Formula, Space group, System, Theory, Remark, Result
SbAs3Se8, #8, -, PET-MAD-S 1.6+D3(BJ) (machine-learned potential), -, Γ-point frequency of the computational cell's topmost phonon branch 279.1 cm^-1; AsSe2–SbSe2 mixing energy (C2/m endmembers as reference) 5.147 meV atom⁻¹
CuAu-ordered InGaP2, P-4m2, -, GGA-PBEsol, -, Γ-point frequency of the computational cell's topmost phonon branch 340.8 cm^-1; InP–GaP mixing energy (F-43m endmembers as reference) 24.14 meV atom⁻¹
TaCsF3, #221, with the lattice vectors of CsVF3, HSE, "doubtful: the cells may be in different spin or electronic states, so their differences needn't come from the stated change", Γ-point frequency of the computational cell's topmost phonon branch 458.4 cm^-1
silver(III) fluoride, #167, -, vdW-DF3-opt1, doubtful: it relaxed to a cell whose proportions differ from the given one's by over 8%, Γ-point frequency of the computational cell's topmost phonon branch 522.1 cm^-1
Cd2ZnSeSTe, Imm2, -, GGA-PBEsol, -, Γ-point frequency of the computational cell's topmost phonon branch 276.2 cm^-1; Cd2ZnS2Te–Cd2ZnSe2Te mixing energy (I-4m2 endmembers as reference) 3.170 meV atom⁻¹
ordered Hf0.75Zr0.25S0.5SeTe0.5, #8, -, r²SCAN+D3(BJ), -, Γ-point frequency of the computational cell's topmost phonon branch 292.8 cm^-1; Zr2SSe2Te–Hf2SSe2Te mixing energy (Pm endmembers as reference) 1.137 meV atom⁻¹
Y4AsN3, Pm-3m, -, r²SCAN, -, Γ-point frequency of the computational cell's topmost phonon branch 350.7 cm^-1
ordered KInSi0.5Ge1.5O6, #1, -, r²SCAN, -, Γ-point frequency of the computational cell's topmost phonon branch 982.2 cm^-1; KInGe2O6–KInSi2O6 mixing energy (C2/c endmembers as reference) 2.613 meV atom⁻¹